With r2SCAN meta-GGA, we obtain for As₄Ir₃La₂Rh [P4̄m2] a cell volume V of 187.4 Å³ and a number of formula units Z of 1.

With r2SCAN meta-GGA, we obtain for antipovite (Cu₅O₁₀P₂) a unit cell volume (17 atoms) of 188.4 Å³.

With PET-OMat-S (machine-learned potential), we obtain for BaPd2In5 [Immm] a conventional cell volume (16 atoms) of 403.8 Å³ and a volume per atom of 25.24 Å³.

With r2SCAN+rVV10, we obtain for BaPo [Fm3̄m] a conventional cell volume of 365.2 Å³, a number of formula units Z of 4 and a volume per atom of 45.65 Å³.

With r2SCAN meta-GGA, we obtain for Al₃AsPSb [Cm] a unit cell volume (12 atoms) of 288.2 Å³.

With r2SCAN meta-GGA, we obtain for Cs2KOsO6 [Pmn21] a unit-cell volume (20 atoms) of 373.8 Å³ and a volume per atom of 18.69 Å³.

With DFT (PBEsol), we obtain for B₂GaO₆Sc [R3̄] a unit cell volume (hexagonal axes) of 277.7 Å³, a number of formula units Z of 3 and a volume per atom of 9.257 Å³.

With WC, we obtain for MgSiZn [P6̄2m] a conventional cell volume of 149.8 Å³, a number of atoms in the cell of 9 and a volume per atom of 16.64 Å³.

With rev-vdW-DF2, we obtain for SiTe [Cmc2₁] a cell volume of 227.1 Å³ and a number of formula units Z of 4.

With r2SCAN meta-GGA, we obtain for Cu₂S₃Sn [Imm2] a unit cell volume of 239.8 Å³ and a number of atoms in the cell of 12.

With MACE-MPA-0 (machine-learned potential), we obtain for Ag₂SrZn [R3̄m] a volume of the unit cell (hexagonal axes) of 298.9 Å³ and a number of atoms in the cell of 12.

Calculations on Al₂Ba₂GeO₃ [R32] with r2SCAN meta-GGA yield a volume of the unit cell (hexagonal axes) of 485.3 Å³ and a number of atoms in the cell of 24.

Calculations on FeSe₄W [P2/c] with DFT (PBEsol) yield a cell volume V of 215.5 Å³ and a number of formula units Z of 2.

With PET-MAD-S 1.6 (machine-learned potential), we obtain for Al6AsP2Sb3 [P31m] a conventional cell volume of 303.3 Å³ and a number of atoms in the cell of 12.

With r2SCAN meta-GGA, we obtain for InZr₃ [P6₃/mmc] a unit cell volume (8 atoms) of 179.6 Å³.

With HSE06 hybrid DFT, we obtain for Li₄O₈Sn₃ [R3̄m] a unit cell volume (hexagonal axes) of 483.8 Å³ and a number of formula units Z of 3.

Calculations on CaF₆Pb [R3̄] with PET-MAD-S 1.6 (machine-learned potential) yield a unit-cell volume (hexagonal axes) of 414.2 Å³ and a number of formula units Z of 3.

Calculations on AgAu₂Zn [P4/mmm] with DFT (PBEsol) yield a volume of the conventional unit cell (Z = 1) of 64.20 Å³ and a volume per atom of 16.05 Å³.

Calculations on C₅Si₄Sn [I4̄m2] with r2SCAN meta-GGA yield a unit cell volume of 226.8 Å³, a number of formula units Z of 2 and a volume per atom of 11.34 Å³.

Calculations on As₃Cs₂Mg₄Na₂Sb [I4mm] with r2SCAN meta-GGA yield a unit-cell volume of 737.8 Å³ and a number of formula units Z of 2.

With r2SCAN meta-GGA, we obtain for C₃Ca₂K₂O₉ [R3] a volume of the unit cell (hexagonal axes, 96 atoms) of 1263 Å³.

With r2SCAN meta-GGA, we obtain for Sr3Ca3Ag4 [Amm2] a unit-cell volume of 636.6 Å³ and a number of atoms in the cell of 20.

With SevenNet-l3i5 (machine-learned potential), we obtain for Ir2PtZn4 [Cmmm] a unit cell volume (Z = 2) of 219.2 Å³.

Calculations on Pb2SnTiO6 [Pmm2] with r2SCAN meta-GGA yield a conventional cell volume of 132.4 Å³ and a number of atoms in the cell of 10.